PBEsol gives Hf4NiZn (Cmmm) (on the lattice of Hf4PdZn) a lowest zone-center optical phonon frequency (negative if imaginary) of 22.56 1/cm.
r2SCAN+rVV10 predicts that AlCs₆Sb₃ (P2₁/m) (at 300 K) has a lattice thermal conductivity along the a axis of 0.36 W m-1 K-1, a lattice thermal conductivity along the b axis of 0.44 W m-1 K-1 and a κ_lat (c axis) of 0.35 W m-1 K-1.